Simulation summary

At the PBEsol level, Li$_2$GaBTe$_4$ in I$\bar{4}$ shows an E$_f$ of -0.37 eV per atom.

According to rev-vdW-DF2, ScGaCl$_6$ in C2 has a lowest zone-centre optic mode frequency (negative when imaginary) of 80.79 cm-1, an absorption edge at α = 10 μm⁻¹ of 3.385 eV, a reflectance at 589 nm of 13.30 %, a 589 nm refractive index of 2.148, an extinction coefficient κ (λ = 589 nm) of 0.000 and a 193 nm refractive index of 1.766.

According to HSE06, C$_6$H$_{16}$N$_2$O$_{10}$Te$_2$V$_2$ in P$\bar{1}$ has a calculated minimum direct band gap of 4.24 eV, a calculated band gap including spin-orbit coupling of 4.22 eV and a calculated spin-orbit-corrected direct band-gap energy of 4.22 eV.

According to r²SCAN+U, KMgUBr$_6$ in P$\bar{3}$1c has a hull distance of 33 meV per atom and a ρ of 4.00 g/cm3.

According to HSE06, KBaPtBi in Ama2 has a calculated minimum direct band gap of 0.90 eV and a calculated band gap including spin-orbit coupling of 0.69 eV.

At the HSE06 level, the complex formed by an Al substitutional on Ti and an Y substitutional on Ti ($\mathrm{Al_{Ti}}$–$\mathrm{Y_{Ti}}$) in anatase (TiO$_2$) (remark: the host may rearrange around Al_Ti–Y_Ti(+1); a lower state of Al_Ti–Y_Ti(+1) may be missing; the host may rearrange around Al_Ti(+1); the host may rearrange around Y_Ti(+1)) shows a binding energy E$_b$ (positive means attraction) for Fermi level at the host's own trapped hole's level of 0.75 eV.

According to r²SCAN+rVV10, 2L-InSe has a k$_n$ of 39.6 GPa/nm, a shear stiffness of 12.4 GPa/nm and an interlayer distance between facing atomic planes of 3.111 Å.

At the r²SCAN+U+rVV10 level, K$_2$MnBr$_6$ in P2$_1$/c shows an electron effective mass m$_n$* (density of states) of 0.62 m0, an effective DOS N$_c$ (T = 300 K) of 1.2e+19 per cm³, an energy separation to the next conduction band of the same spin of 0.00 eV, a ΔE from CBM to opposite-spin CBM of 2.60 eV, an effective mass of holes of 1.8 m0 and a m$_h$* (DOS) of 3.1 m0.

At the r2SCAN level, Sr$_2$Ni$_3$RhGe$_4$ in P$\bar{4}$m2 shows a Sr 4d projected DOS at the Fermi level (states/eV per Sr atom) of 0.39, a Ni 3d projected DOS at the Fermi level (states/eV per Ni atom) of 0.49, a Rh 4d projected DOS at the Fermi level (states/eV per Rh atom) of 0.57, a Ge 4s projected DOS at the Fermi level (states/eV per Ge atom) of 0.033 and a Ge 4p projected DOS at the Fermi level (states/eV per Ge atom) of 0.39.

According to r²SCAN+rVV10, the (0001) facet of Cs$_4$Zr$_5$O$_{12}$ in P$\bar{3}$m1 has a surface formation energy of 0.36 J m⁻².

According to r2SCAN, Sb3Te2 in R-3m has an average volume per atom of 32.1 Å^3/atom.

According to r²SCAN + spin-orbit coupling, Rb3NbSe4 in I-43m has an energy separation between the VBM and the split-off band of 0.18 eV, a VB spin splitting of 0.00 meV and a spin splitting Δ$_{CB}$ of 0.00 meV.

At the r²SCAN+U level, RbPu$_2$Br$_6$ in P$\bar{3}$1m shows an average volume per atom of 41.5 Å^3/atom.

At the r2SCAN level, Sc$_5$FePo$_6$ in P$\bar{3}$1m (remark: not the ground state; doubtful: the run may have ended in a false, metastable or unconverged electronic or spin state) shows a lowest zone-centre optic mode frequency (negative when imaginary) of -163.3 cm-1.

At the r2SCAN level, Sc$_2$Pt$_4$Al$_3$ in Cmce shows an E$_f$ of -1.21 eV per atom.

According to r2SCAN, Mg2TaN3 in C2/c has an average volume per atom of 12.2 Å^3/atom.

At the PBEsol level, the neutral H vacancy ($\mathrm{V_{H}}$) (site 2 of 2) in BaH$_4$O$_2$Br$_2$ in C2/c (36-atom cell, chemical potentials of the pure elements) shows an energy of formation of 2.74 eV.

At the HSEsol level, MgGa$_2$SiAs$_4$ in I$\bar{4}$2m shows an E$_f$ of -0.41 eV per atom.

According to HSE06 + spin-orbit coupling, n-type conduction in Ge(SO$_4$)$_2$ in C2/c has an absolute Seebeck coefficient S(T = 300 K) at doping level N = 1e+18 cm⁻³ of -504 uV/K, an absolute Seebeck coefficient S(T = 300 K) at doping level N = 1e+19 cm⁻³ of -308 uV/K, an absolute Seebeck coefficient S(T = 300 K) at doping level N = 1e+20 cm⁻³ of -134 uV/K and an absolute Seebeck coefficient S(T = 300 K) at doping level N = 1e+21 cm⁻³ of -47 uV/K.

At the r2SCAN level, Ni$_{12}$Sn$_3$Bi in P4/mmm shows an unscreened Drude plasma frequency ħω_p of 2.16 eV, a minimum unscreened plasma energy over polarizations of 1.87 eV, an energy of the lowest plasmon mode of 16.39 eV, a LSPR quality factor −ε′/ε″ (λ = 633 nm) of 0.70, a solar absorptance of an opaque sample of 35 % and a visible light transmittance of a 10 nm film of 28 %.

At the r²SCAN + spin-orbit coupling level, electrons in AgTaS3 in Cmcm (remark: The undoped crystal's own electrons and holes change the coefficient by 10 μV/K or more up to 10¹⁹ per cm³ at 300 K, up to 10²⁰ at 600 K and up to 10²⁰ at 900 K, and the second set's often at heavier doping and lower temperature too. Those values, of which some even have their sign reversed, hang on the gap, and on giving electrons and holes the same relaxation time. r2SCAN usually makes a gap too narrow. HSE06 gives these bands a gap of 0.41 eV) shows a maximum power factor divided by relaxation time at 300 K of 3.1 ×10¹⁰ W/(m K² s), a maximum power factor divided by relaxation time at 600 K of 10 ×10¹⁰ W/(m K² s) and a maximum power factor divided by relaxation time at 900 K of 19 ×10¹⁰ W/(m K² s).

According to r2SCAN, LiMnO$_4$ in Cmcm has a calculated energy band gap of 1.68 eV.

According to r2SCAN, Hf$_2$CS in R$\bar{3}$m (cell parameters taken from Hf$_2$CSe) has an electrical resistivity at 300 K of 56.1 micro-ohm cm.

At the HSE06 level, anti-CdI2-type Ti$_2$O (sheared by +3% between the [11$\bar{2}$0] and [1$\bar{1}$00] axes) shows a calculated energy band gap of 0.00 eV.